DFT results

| crystal | symmetry | system | method | remark | result |
|---|---|---|---|---|---|
| triclinic C16H12AgClN2O4S | P-1 | - | r2SCAN+rVV10 | - | occupation n_2p per N atom 3.6; DOS-weighted average of E − E_VBM over occupied N 2p states -4.11 eV; occupation n_1s per H atom 0.7; DOS-weighted average of E − E_VBM over occupied H 1s states -5.70 eV; occupation n_3p per S atom 3.9; DOS-weighted average of E − E_VBM over occupied S 3p states -2.83 eV |
| La4O | Pm-3m | -0.8% biaxial strain in the (110) plane | r2SCAN | without LO-TO splitting | top zone-centre optical mode 263 cm^-1 |
| RaHg4F12 | Im-3m | - | r2SCAN | - | Bader partial charge averaged over Ra sites 1.78 e; Bader partial charge averaged over Hg sites 1.52 e; Bader partial charge averaged over F sites -0.66 e |
| tetragonal RbBa4Sb3O | I4/mcm | conduction electrons | HSE06 + SOC | - | thermopower at 300 K for a doping level of 1e+18 cm⁻³ -705 μV K⁻¹; thermopower at 300 K for a doping level of 1e+19 cm⁻³ -507 μV K⁻¹; thermopower at 300 K for a doping level of 1e+20 cm⁻³ -308 μV K⁻¹; thermopower at 300 K for a doping level of 1e+21 cm⁻³ -103 μV K⁻¹ |
| monoclinic Lu2GeO5 | P2_1/c | - | r2SCAN | - | heat capacity per unit mass at constant volume and 298 K 0.304 J g⁻¹ K⁻¹ |
| (NH4)2NbOF5 | C2/c | - | r2SCAN+rVV10 | - | ⟨V_Bader⟩(N) 14.6 Å3; ⟨V_Bader⟩(H) 2.4 Å3; ⟨V_Bader⟩(Nb) 8.9 Å3; ⟨V_Bader⟩(O) 15.4 Å3; ⟨V_Bader⟩(F) 15.2 Å3 |
| Re2SiGe | P21 | - | HSE06 | - | D(E) averaged from about 0.2 eV below to about 0.2 eV above EF 0.485 states/eV per atom |
| tetragonal MgMnIr2 | P4/mmm | - | r2SCAN | - | atomic volume 14.1 A^3/atom |
| monoclinic Ni5Cu5Zn2 | C2/m | - | r2SCAN | - | PDOS(EF) of nickel 3d orbitals per eV per atom of Ni 0.83; PDOS(EF) of copper 3d orbitals per eV per atom of Cu 0.15; PDOS(EF) of zinc 3d orbitals per eV per atom of Zn 0.007 |
| orthorhombic LaMgFe2Al7 | Pbam | - | r2SCAN | - | Mg quadrupolar coupling magnitude 13.8 MHz; highest ν_NQR(Mg) 4.10 MHz |
| rhombohedral Ca2La3 | R-3m | - | r2SCAN | - | asymmetry parameter η of the Ca EFG tensor 0.00 |
| BaLa5In6 | P2/m | - | r2SCAN | - | interband contribution to ε2 at 3 eV 10; interband contribution to ε2 at 5 eV 5.7 |
| tetragonal Y2Hf2O5Se2 | I4/mmm | promethium-on-yttrium substitution (Pm_Y), in the growth that favours it most | r2SCAN with HSE06 band edges | - | formation energy at the VBM for charge state 0 -0.03 eV |
| 1T-HfS2 | P-3m1 | vanadium-on-hafnium substitution, in the growth that favours it most | r2SCAN+rVV10 with HSE06 band edges | - | formation energy at the VBM for charge state +1 0.54 eV; formation energy at the VBM for charge state -1 1.52 eV; formation energy at the VBM for charge state -2 3.04 eV |
| Rb3LuSb2O6 | P-3m1 | - | r2SCAN | - | atomic volume 19.8 A^3/atom |
| rhombohedral Ti3VMoC5 | R3m | - | linear response in PBEsol | - | λep 0.54 |
| orthorhombic Nb3CuN | Cmcm | - | r2SCAN | - | ⟨V_Bader⟩(Nb) 14.9 Å3; ⟨V_Bader⟩(Cu) 16.0 Å3; ⟨V_Bader⟩(N) 10.0 Å3 |
| monoclinic Ba2SnSe2S2 | P2_1/m | - | r2SCAN+rVV10 | - | ratio of bulk to shear moduli (K/G) 2.02; longitudinal acoustic velocity 3.37 km s⁻¹; shear sound velocity 1.84 km s⁻¹; average speed of sound 2.05 km s⁻¹; θ_Debye 195 K; minimum lattice contribution to the thermal conductivity 0.40 W/(m K) |
| NaAsI4 | C2/c | - | r2SCAN+rVV10 | - | theoretical band gap 2.36 eV |
| Hf3RhCoCuAl3 | P-6 | neutral Hf vacancy, 27-atom cell, from the pure elements | PBEsol | - | energy of formation 3.58 eV |
| monoclinic CdSeO3 | P2_1/c | - | r2SCAN shifted to the HSE06 gap | - | long-wavelength index of refraction 1.84; ε_inf 3.38; index of refraction n for 589 nm light 1.87; Δn(λ → ∞) 0.083; birefringence Δn at 589 nm 0.089; Abbe number 35 |
| melilite-type Y2Be2GeO7 | - | at 600 K | r2SCAN | - | phonon frequency below which 50% of the heat is carried 67 cm^-1; phonon frequency below which 90% of the heat is carried 292 cm^-1 |
| hexagonal Eu4Mg3H14 | P-62m | - | r2SCAN | - | modulus of rigidity 31.6 GPa; E-modulus 77.3 GPa; Poisson's ratio (μ) 0.22; density 4.63 g/cc; modulus of hydrostatic compression 46.3 GPa; elastic anisotropy index Aᵁ 0.20 |
| tetragonal CuAlOSe | P4/nmm | - | r2SCAN | - | atomic volume 13.6 A^3/atom |
| orthorhombic RbCu2VTe4 | Ama2 | temperature: 300, bands: hse06, carriers: electrons, doping: 19 | strained cells' stresses (r2SCAN) | - | longitudinal elastic constant cl (input to AMSET) 30 GPa |
| cubic NaRa4Sb3O12 | Im-3m | - | r2SCAN | - | highest ν_NQR(Sb) 131 MHz |
| orthorhombic TiNiH3 | Cmcm | - | r2SCAN | - | bare plasma frequency ωpl 3.55 eV; vF,rms 3.19 ×10⁵ m/s; product of resistivity and mean free path 13.4 ×10⁻¹⁶ Ω m²; lowest Drude plasma frequency 3.22 eV; highest plasma frequency ωp in any direction 3.78 eV; ρλ product along the best axis 12.5 ×10⁻¹⁶ Ω m² |
| monoclinic K2TiS3 | C2/c | conduction electrons | r2SCAN + SOC | - | thermopower at 900 K for a doping level of 1e+18 cm⁻³ -709 μV K⁻¹; thermopower at 900 K for a doping level of 1e+19 cm⁻³ -517 μV K⁻¹; thermopower at 900 K for a doping level of 1e+20 cm⁻³ -317 μV K⁻¹; thermopower at 900 K for a doping level of 1e+21 cm⁻³ -108 μV K⁻¹ |
| tetragonal V4NiPt5 | P4/mmm | - | r2SCAN | - | PDOS(EF) of vanadium 3d orbitals per eV per atom of V 1.03; PDOS(EF) of nickel 3d orbitals per eV per atom of Ni 1.36; PDOS(EF) of platinum 5d orbitals per eV per atom of Pt 0.28 |
| Cu2PSe3 | Pnnm | - | r2SCAN+rVV10 | - | compression modulus 48 GPa |
| rhombohedral TlMgZnBO3Br2 | R3 | - | r2SCAN | - | lowest zone-center optical phonon frequency (negative if imaginary) 26.41 cm^-1; relative permittivity εr (electronic contribution, averaged over directions) 2.954; orientationally averaged refractive index in the long-wavelength limit 1.719; extraordinary minus ordinary refractive index -0.039 |
| monoclinic Sc3InSn2 | C2/c | - | r2SCAN | - | bare plasma frequency ωpl 2.49 eV; vF,rms 2.65 ×10⁵ m/s; product of resistivity and mean free path 23.4 ×10⁻¹⁶ Ω m²; lowest Drude plasma frequency 2.07 eV; highest plasma frequency ωp in any direction 2.98 eV; ρλ product along the best axis 16.9 ×10⁻¹⁶ Ω m² |